Compound & Space group & Functional & Result \\
\hline
2H-SiC & - & LDA & volume of the unit cell 40.33 Å³; number of formula units Z 2; volume per atom 10.08 Å³ \\
ordered Sn$_{0.2}$Si$_{0.1}$Ge$_{0.7}$ & Cm & PBEsol & unit cell volume (20 atoms) 494.0 Å³; volume per atom 24.70 Å³ \\
V$_{3}$NiO$_{8}$ & P1 & r²SCAN+U & cell volume V (12 atoms) 136.9 Å³ \\
KNi$_{4}$P$_{3}$O$_{12}$ & Pnnm & r²SCAN+U & unit cell volume 948.8 Å³; number of formula units Z 4 \\
InBiTeS$_{2}$ & Pm & r²SCAN+D3(BJ) & cell volume (10 atoms) 272.5 Å³ \\
Sn$_{8}$Be$_{7}$LiAs$_{16}$ & I$\bar{4}$ & r²SCANh & volume of the conventional unit cell (64 atoms) 1434 Å³; volume per atom 22.40 Å³ \\
Sc4P3Bi & Pm-3m & Hartree-Fock & cell volume 184.5 Å³; number of formula units Z 1; volume per atom 23.06 Å³ \\
Ga$_{4}$AsPSb$_{2}$ & I$\bar{4}$ & HSE06 & unit cell volume 400.0 Å³; number of formula units Z 2 \\